Ca3Ni8Ag (space group R3m) by r²SCAN -> magnetization M 0.2 μB per atom
La3IrPt2Ga3 (space group P-62m) by r²SCAN -> C11 122 GPa, C12 65.8 GPa, C13 86.1 GPa, C33 181 GPa, C44 43.7 GPa
Mo4Al3 (space group Fmmm) by BEEF-vdW -> calculated VBM–CBM gap 0.0 eV
Sr2Cu3ZnAl4 (space group P-4m2) by r²SCAN -> real permittivity ε′ at 633 nm -11, imaginary dielectric function ε_2(633 nm) 12
Ba6RhPt2Ag (space group R3) by r²SCAN -> calculated E_g (with SOC) 0.00 eV
Ti2Ta3Mo4 (space group P-3m1) by r²SCAN -> heat of formation -0.1 eV atom⁻¹
ScInO3 (space group Pnma) by r²SCAN (remark: has imaginary modes) -> phonon ω_min (imaginary modes negative) -139 cm-1, largest phonon frequency in the Brillouin zone 728 cm-1, highest LO phonon frequency at Γ 728 cm-1
Cs2Ba3Cu2Sb2S10 (space group C2/m), substitutional As on the S site, site 8j at 0.06 0.14 0.74 by HSE06 -> charge-state transition level (0/+1) referenced to the VBM 0.49 eV, charge-state transition level (0/+1) under the CBM 1.93 eV, charge-state transition level (−1/0) referenced to the VBM 1.23 eV, charge-state transition level (−1/0) under the CBM 1.18 eV